compound; symmetry; functional; result
HgSe2Te2Zn3; P3m1; Stillinger-Weber (force field); "unit cell volume 212.3 Å³; number of atoms in the cell 8"
Hf3O4; P21; r2SCAN; "unit cell volume 918.4 Å³; number of formula units Z 10"
spinel magnesium scandium selenide; Fd-3m; PBE; "unit cell volume 1417 Å³; number of atoms in the cell 56"
CuKSe; P63/mmc; PBEsol; "unit cell volume (Z = 2) 141.9 Å³; volume per atom 23.65 Å³"
C4TiV3; Cmmm; rev-vdW-DF2; unit cell volume (16 atoms) 146.5 Å³
As4Ca3Zn2; C2/m; LDA; unit cell volume (Z = 2) 372.1 Å³
AlLa3S; Pm-3m; PBEsol; "unit cell volume 158.3 Å³; number of formula units Z 1"
AgTe8V4; R-3m; r2SCAN+rVV10; unit cell volume (hexagonal axes, Z = 3) 1037 Å³
Mo4V; R-3m; HSE06; unit cell volume (hexagonal axes, Z = 3) 223.4 Å³
BaCaNb2O6; Imm2; r2SCAN; "unit cell volume (20 atoms) 264.0 Å³; volume per atom 13.20 Å³"
La3NbO7; Cmcm; SCAN+rVV10; "unit cell volume 649.5 Å³; number of atoms in the cell 44"
O5TlV2; Cc; r2SCAN; "unit cell volume 522.6 Å³; number of atoms in the cell 32; volume per atom 16.33 Å³"